Simulation summary

r²SCAN with HSE06 band edges gives a native silicon interstitial in X1-LSO a (+2/+4) transition level above the valence band of 2.96 eV, a (+2/+4) transition level below the conduction band of 3.38 eV, a (+1/+2) double donor level above the valence band of 4.19 eV, a (+1/+2) double donor level below the conduction band of 2.16 eV, a (0/+1) donor level above the valence band of 4.37 eV and a (0/+1) donor level below the conduction band of 1.98 eV.

HSE06 gives carbon replacing oxygen in monoclinic dysprosium oxide (Wyckoff position 2a (0, 0, 0)) (remark: 4f levels left out) a (+3/+4) transition level above the valence band of 2.29 eV, a (+3/+4) transition level below the conduction band of 3.27 eV, a (−1/0) acceptor level above the valence band of 2.86 eV, a (−1/0) acceptor level below the conduction band of 2.70 eV, a (−2/−1) double acceptor level above the valence band of 3.52 eV and a (−2/−1) double acceptor level below the conduction band of 2.03 eV.

r²SCAN+rVV10 with HSE06 band edges predicts that a native tin interstitial in α-tin monoxide in P4/nmm, #129 (remark: further charges may be stable) has a (+1/+2) double donor level above the valence band of 0.10 eV and a (+1/+2) double donor level below the conduction band of 0.17 eV.

HSE06 predicts that Ag on Si's site next to interstitial H in diamond cubic Si in Fd-3m (remark: at or just beyond a band edge in HSE06) has a (+1/+2) double donor level above the valence band of -0.07 eV, a (+1/+2) double donor level below the conduction band of 1.21 eV, a (−2/−1) double acceptor level above the valence band of 1.14 eV and a (−2/−1) double acceptor level below the conduction band of 0.01 eV.

r²SCAN with HSE06 band edges gives niobium replacing molybdenum in monoclinic hafnium molybdate in C2/c, #15 (remark: further charges may be stable) a (+1/+2) double donor level above the valence band of 1.06 eV, a (+1/+2) double donor level below the conduction band of 3.31 eV, a (−1/+1) transition level above the valence band of 1.43 eV and a (−1/+1) transition level below the conduction band of 2.95 eV.

HSE06 gives sulfur replacing carbon neighboring a carbon monovacancy in 4H-silicon carbide (remark: S_C–v_C(+4) may not be converged) a (+3/+4) transition level above the valence band of 0.54 eV and a (+3/+4) transition level below the conduction band of 2.60 eV.

r²SCAN with HSE06 band edges predicts that boron replacing silicon in titanite-type CaAlSiO<sub>4</sub>F (remark: further charges may be stable) has a (−1/0) acceptor level above the valence band of 1.72 eV and a (−1/0) acceptor level below the conduction band of 5.55 eV.

DD-RSH-CAM gives O vacancy in YOF in Pnma a (+1/+2) double donor level above the valence band of 4.84 eV, a (+1/+2) double donor level below the conduction band of 3.67 eV, a (0/+1) donor level above the valence band of 5.71 eV and a (0/+1) donor level below the conduction band of 2.80 eV.

HSE06 predicts that Nb vacancy in AgCu2NbSe4 in P-42m (remark: further charges may be stable) has a (−3/−2) triple acceptor level above the valence band of 1.96 eV and a (−3/−2) triple acceptor level below the conduction band of 0.06 eV.

r²SCAN with HSE06 band edges predicts that Al on Hf's site in HfTiO4 in I41/a has a (−1/0) acceptor level above the valence band of 0.88 eV and a (−1/0) acceptor level below the conduction band of 4.09 eV.

HSE06 predicts that V on Sn's site in Cu2ZnSnS4 in I-4 has a (−1/0) acceptor level above the valence band of 0.32 eV and a (−1/0) acceptor level below the conduction band of 0.98 eV.

PBE0 gives Hf on Si's site next to Si on N's site in β-Si3N4 in P63/m (remark: some electrons of Hf_Si–Si_N(-3) may be the host's own) a (−3/−2) triple acceptor level above the valence band of 5.46 eV.